Calculated properties

Ti2TaIr3 (Pmma); DFT (r2SCAN); energy above hull (E_hull): 56 meV per atom; cohesive energy per atom: 7.26 eV per atom; density of states at the Fermi level: 0.84 per eV per atom; band-structure Sommerfeld coefficient γ_band: 11.82 mJ/(mol K²); density: 15.46 g/cm3; formation energy with SOC: -0.811 eV per atom
Al1 Cu1 Zn2 (#59); DFT (r2SCAN); energy above hull (E_hull): 63 meV per atom; cohesive energy per atom: 2.67 eV per atom; density of states at the Fermi level: 0.19 per eV per atom; band-structure Sommerfeld coefficient γ_band: 1.80 mJ/(mol K²); density: 6.76 g/cm3
Zr2Sn (P63/mmc); DFT (r2SCAN); energy above hull (E_hull): 30 meV per atom; cohesive energy per atom: 5.41 eV per atom; density of states at the Fermi level: 0.24 per eV per atom; band-structure Sommerfeld coefficient γ_band: 1.71 mJ/(mol K²); density: 7.54 g/cm3; formation energy with SOC: -0.534 eV per atom
Cu1 Pt1 Ti1 (#63); DFT (r2SCAN); energy above hull (E_hull): 71 meV per atom; cohesive energy per atom: 5.36 eV per atom; density of states at the Fermi level: 0.61 per eV per atom; band-structure Sommerfeld coefficient γ_band: 4.35 mJ/(mol K²); density: 11.98 g/cm3; formation energy with SOC: -0.608 eV per atom
Rh1 Si2 Sr1 Zn1 (#119); DFT (r2SCAN); energy above hull (E_hull): 97 meV per atom; cohesive energy per atom: 4.18 eV per atom; density of states at the Fermi level: 0.52 per eV per atom; band-structure Sommerfeld coefficient γ_band: 6.10 mJ/(mol K²); density: 5.74 g/cm3
YCuAu (P-6m2); DFT (r2SCAN); energy above hull (E_hull): 53 meV per atom; cohesive energy per atom: 4.41 eV per atom; density of states at the Fermi level: 0.52 per eV per atom; band-structure Sommerfeld coefficient γ_band: 3.63 mJ/(mol K²); density: 9.68 g/cm3; formation energy with SOC: -0.622 eV per atom
Al4 Pt2 V1 (#166); DFT (r2SCAN); energy above hull (E_hull): 0.0 meV per atom; cohesive energy per atom: 5.26 eV per atom; density of states at the Fermi level: 0.36 per eV per atom; band-structure Sommerfeld coefficient γ_band: 5.95 mJ/(mol K²); density: 8.43 g/cm3; formation energy with SOC: -0.916 eV per atom
Ga1 Nb2 Zr1 (#63); DFT (r2SCAN); energy above hull (E_hull): 26 meV per atom; cohesive energy per atom: 5.71 eV per atom; density of states at the Fermi level: 0.86 per eV per atom; band-structure Sommerfeld coefficient γ_band: 8.12 mJ/(mol K²); density: 7.70 g/cm3